Q: What does r2SCAN meta-GGA give for rhombohedral SnPdF6 (space group R-3, no. 148)?
A: The rate of change of the band gap with pressure is 27.4 meV/GPa, the calculated hydrostatic deformation potential of the gap (dE_g/dlnV) is -0.66 eV, the calculated volume deformation potential of the minimum direct band gap is -0.77 eV, the volume scaling exponent of the magnetic moment is -0.05 and the bulk modulus is 24.2 GPa.

Q: What does HSE06 hybrid DFT give for monoclinic Cu2Mg3P3O12 (space group C2/c, no. 15)?
A: The calculated band gap is 2.4 eV.

Task: estimate the GGA-PBEsol result for BaPb2V6O18 (space group C2).
Answer: calculated smallest valence-to-conduction band gap at the same k-point 2.561 eV

Task: estimate the r2SCAN meta-GGA result for tetragonal TiMgSc (space group P4/nmm, no. 129) (remark: metallic, and in good metals electrons carry most of the heat).
Answer: Pugh's ratio B/G 2.13, speed of sound (longitudinal) 5.55 km s⁻¹, vt 2.98 km s⁻¹, vm 3.33 km s⁻¹, Debye temperature θD 357 K and theoretical minimum κL 0.83 W/(m·K)

Task: estimate the TASK result for Ge2HfSe2Te2 (space group C2/m) (remark: doubtful: the gap is so narrow that the bands may be crossed or inverted).
Answer: calculated smallest valence-to-conduction band gap at the same k-point 0.110 eV

Task: estimate the rev-vdW-DF2 result for CdZnIn4Sn2As8 (space group P-42m).
Answer: calculated band gap 0.0 eV

Task: estimate the r2SCAN meta-GGA result for AlCr4B6 MAB phase.
Answer: Cr 3d orbital occupancy per atom 5.2, centroid of the occupied Cr 3d PDOS (EF = 0) -2.68 eV, Al 3p orbital occupancy per atom 2.0, centroid of the occupied Al 3p PDOS (EF = 0) -4.46 eV, B 2p orbital occupancy per atom 2.6 and centroid of the occupied B 2p PDOS (EF = 0) -5.88 eV

Task: estimate the HSE06 hybrid DFT result for monoclinic HgZn2CdSe3Te (space group Cc, no. 9).
Answer: calculated band gap 1.1 eV

Task: estimate the r²SCAN+D3(BJ)-ATM result for a neutral Si-on-C antisite in Zr4SiC2 (space group P21/m) (28-atom cell, from the pure elements).
Answer: energy of formation 2.0 eV

Q: What does r²SCAN+U give for monoclinic ZnFe2P2O8 (space group C2/c, no. 15)?
A: The Zn 3d orbital occupancy per atom is 10, the mean energy of the filled zinc 3d states measured from the valence band edge is -5.94 eV, the Fe 3d orbital occupancy per atom is 6.2, the mean energy of the filled iron 3d states measured from the valence band edge is -3.56 eV, the P 3p orbital occupancy per atom is 1.0 and the mean energy of the filled phosphorus 3p states measured from the valence band edge is -6.98 eV.

Task: estimate the r2SCAN meta-GGA result for tetragonal ZnAu2Ni (space group P4mm, no. 99).
Answer: average volume per atom 15 Å3/atom

Q: What does r2SCAN meta-GGA give for TlLaW2O8 (space group C2/m)?
A: The calculated band gap is 3.3 eV.